1. B₂C₂Y in P4/mbm: r²SCAN density ρ 4.37 g/cm3, signed distance to the hull of all other phases (positive above) -42 meV/atom, total DOS at the Fermi energy 0.18 per eV per atom
2. AgBa₂Sb in Fm-3m: r2SCAN+rVV10 density ρ 5.94 g/cm3, signed distance to the hull of all other phases (positive above) 48 meV/atom, energy of cohesion 3.47 eV/atom
3. cubic Laves phase Co₂Hf: r²SCAN density ρ 12.04 g/cm3, signed distance to the hull of all other phases (positive above) 22 meV/atom, energy of cohesion 5.55 eV/atom, total DOS at the Fermi energy 0.43 per eV per atom
4. Ag₂Cs₄Te₃ in Fmm2: r²SCAN density ρ 4.03 g/cm3, energy of cohesion 2.59 eV/atom
5. ZrRu2 in P63/mmc: PBE density ρ 9.80 g/cm3, signed distance to the hull of all other phases (positive above) 61 meV/atom, energy of cohesion 6.94 eV/atom, total DOS at the Fermi energy 1.07 per eV per atom
6. NNa₃Xe in Pm-3m: r2SCAN+rVV10 density ρ 3.08 g/cm3, signed distance to the hull of all other phases (positive above) 316 meV/atom, energy of cohesion 1.42 eV/atom
7. ClTl in Cmcm: optB86b-vdW density ρ 6.64 g/cm3, signed distance to the hull of all other phases (positive above) 7 meV/atom [measured: ClTl (cubic, Pm-3m): density = 7.004 g/cm³]
8. LiOH·H₂O in C2/m: r2SCAN+rVV10 density ρ 1.59 g/cm3, signed distance to the hull of all other phases (positive above) -23 meV/atom, energy of cohesion 3.78 eV/atom [measured: density = 1.51 g/cm³ (monoclinic)]
9. NiOsRe₂ in Cmcm: r²SCAN density ρ 19.24 g/cm3, signed distance to the hull of all other phases (positive above) 16 meV/atom, energy of cohesion 7.05 eV/atom, total DOS at the Fermi energy 0.54 per eV per atom
10. KCoN in Pnma: r²SCAN density ρ 2.69 g/cm3, signed distance to the hull of all other phases (positive above) 181 meV/atom, energy of cohesion 3.37 eV/atom
11. HgZn4Te5 in I-4: r2SCAN+rVV10 density ρ 6.24 g/cm3, signed distance to the hull of all other phases (positive above) 3 meV/atom, energy of cohesion 2.46 eV/atom
12. CuRb₂Se₄Ta in C2: r2SCAN+rVV10 density ρ 5.03 g/cm3, signed distance to the hull of all other phases (positive above) -7 meV/atom, energy of cohesion 4.23 eV/atom
13. NaAcO2 in R-3m: r²SCAN density ρ 6.93 g/cm3, signed distance to the hull of all other phases (positive above) 42 meV/atom, energy of cohesion 5.33 eV/atom
14. IrNbSi in F-43m: r2SCAN+rVV10 density ρ 10.09 g/cm3, signed distance to the hull of all other phases (positive above) 122 meV/atom, energy of cohesion 7.21 eV/atom
15. Br₂I₄MoY in C2: r2SCAN+rVV10 density ρ 3.67 g/cm3, energy of cohesion 3.48 eV/atom
16. RaPdPtO4 in Pnma: r²SCAN density ρ 8.69 g/cm3, signed distance to the hull of all other phases (positive above) 44 meV/atom, energy of cohesion 4.55 eV/atom